{"compound": "Y2CuZnAs2O2", "space_group": "P-4m2", "method": "DFT-r2SCAN", "formation energy per atom [eV per atom]": -1.99}
{"compound": "Ba2MgScSe5", "space_group": "Cmc21", "method": "r2SCAN+rVV10", "mean atomic volume [A^3/atom]": 28.0}
{"compound": "Sc2ZrAu2 intermetallic", "space_group": "P4/mbm", "method": "DFT-r2SCAN", "Zr quadrupolar coupling magnitude [MHz]": 26.4, "max. NQR freq. (Zr) [MHz]": 7.93}
{"compound": "La2Pd3ZnAs4 (lanthanum palladium zinc arsenide)", "space_group": "P-4m2", "method": "DFT-r2SCAN", "R(450 nm) [%]": 48, "R(550 nm) [%]": 47, "R(633 nm) [%]": 44, "R(650 nm) [%]": 44}
{"compound": "YZrGe4 (yttrium zirconium germanide)", "space_group": "Amm2", "method": "DFT-r2SCAN", "real part ε1 of the complex permittivity for 633 nm light": 0.76, "optical dielectric constant (imaginary part, 633 nm)": 20}
{"compound": "AgPuCl6 (silver plutonium chloride)", "space_group": "R-3", "method": "r2SCAN+U", "energy above hull (E_hull) [meV atom⁻¹]": 65, "volumetric mass density [g cm⁻³]": 4.27}
{"compound": "Li2MgSi", "space_group": "P-43m", "method": "DFT-r2SCAN", "net magnetic moment μ [μ_B/atom]": 0.00}
{"compound": "K2ThTeO6", "space_group": "Fm-3m", "system": "for T = 600 K", "method": "DFT-r2SCAN", "ω at 50% κph accumulation (100 nm grains) [cm-1]": 84, "ω at 90% κph accumulation (100 nm grains) [cm-1]": 180}
{"compound": "1T-TiS2", "space_group": "P-3m1", "method": "r2SCAN with spin–orbit coupling", "remark": "The undoped crystal's own electrons and holes change the coefficient by 10 μV/K or more up to 10¹⁹ per cm³ at 300 K, up to 10²⁰ at 600 K and up to 10²⁰ at 900 K, and the second set's often at heavier doping and lower temperature too. Those values hang on the gap, and on giving electrons and holes the same relaxation time. r2SCAN usually makes a gap too narrow. HSE06 gives these bands a gap of 0.57 eV", "undoped thermopower at 300 K with ∇T along a [μV K⁻¹]": 109, "undoped thermopower at 600 K with ∇T along a [μV K⁻¹]": 55, "undoped thermopower at 900 K with ∇T along a [μV K⁻¹]": 31, "Seebeck coefficient along c at zero doping and T = 300 K [μV K⁻¹]": -143, "Seebeck coefficient along c at zero doping and T = 600 K [μV K⁻¹]": 140, "Seebeck coefficient along c at zero doping and T = 900 K [μV K⁻¹]": 166}
{"compound": "LaCuZn", "space_group": "P-62m", "method": "DFT-r2SCAN", "average net Bader charge per La atom [e]": 1.28, "average net Bader charge per Cu atom [e]": -0.88, "average net Bader charge per Zn atom [e]": -0.40}
{"compound": "MgZnTe2 (magnesium zinc telluride)", "space_group": "Pna21", "method": "r2SCAN+rVV10 shifted to the HSE06 gap", "absorption threshold for vertical transitions at α = 1 μm⁻¹ [eV]": 2.90, "calculated optical absorption onset relative to Eg [eV]": 0.06, "absorption threshold for vertical transitions at α = 10 μm⁻¹ [eV]": 3.73, "direct optical absorption coefficient α at λ = 589 nm [per μm]": 0.00, "ideal solar cell efficiency for a 0.5 μm thick absorber with direct absorption only [%]": 5.7}
{"compound": "Nb3CS3", "space_group": "P21/m", "method": "DFT-r2SCAN", "mean atomic volume [A^3/atom]": 16.4}
{"compound": "ZnCoSi2O6", "space_group": "C2/c", "method": "r2SCAN+U", "antiferromagnetic ordering temperature [K]": 6.8, "T_MFA [K]": 12, "θCW [K]": 5.7, "width of the magnon spectrum [meV]": 3.5, "maximum magnon velocity v_max [km s⁻¹]": 0.38}
{"compound": "Ni(111) on Sr2TiO4(001) (K2NiF4 structure)", "method": "r2SCAN+rVV10 with HSE06 band edges", "Schottky barrier to the conduction band [eV]": 0.863}
{"compound": "C16H18N4Na2O12V2", "space_group": "P-1", "method": "DFT-r2SCAN", "non-SOC r2SCAN band gap [eV]": 1.75}
{"compound": "Ca4P2O(001)/SrIn2O4(001) junction", "method": "r2SCAN+rVV10", "separation work [J/m²]": 1.17, "shortest distance across the interface [Å]": 2.26, "interface dipole [eV]": 0.23}